Computed values

formula & symmetry & method & result \\
\hline
Br1 Cl3 Ge2 & C2/m & r2SCAN+rVV10 & occupied Cl 3p band centre relative to the VBM -2.62 eV \\
Au1 Cs1 Te3 Th1 & Cmcm & r2SCAN+rVV10 & occupied Th 5f band centre relative to the VBM -1.26 eV; number of electrons in occupied 5s states per Te atom 1.7; occupied Te 5s band centre relative to the VBM -10.82 eV; number of electrons in occupied 5p states per Te atom 4.6; occupied Te 5p band centre relative to the VBM -2.21 eV \\
Cs2KScBr6 & Fm-3m & r2SCAN+rVV10 & occupied Br 4p band centre relative to the VBM -1.14 eV \\
Na1 Pa1 Pt1 S3 & Cmcm & DFT (r2SCAN) & occupied S 3p band centre relative to the VBM -3.83 eV \\
K2Li2NpTe4 & C2/m & r2SCAN+rVV10 & occupied Te 5s band centre relative to the VBM -9.78 eV; number of electrons in occupied 5p states per Te atom 4.8; occupied Te 5p band centre relative to the VBM -1.33 eV \\
RbTlS5 & Cm & r2SCAN+rVV10 & occupied S 3p band centre relative to the VBM -3.38 eV \\
Br6 Hg1 Rb1 Ta1 & P$\bar{3}$1c & r2SCAN+rVV10 & occupied Br 4p band centre relative to the VBM -2.96 eV \\